Calculated properties

## La2AgAu in R3m
r2SCAN results
unit-cell volume (hexagonal axes): 368.7 Å³
number of formula units Z: 3
volume per atom: 30.73 Å³

## Hg3S6Te2Zn5 in P3m1
PET-OMAD-S (machine-learned potential) results
unit cell volume: 376.8 Å³
number of atoms in the cell: 16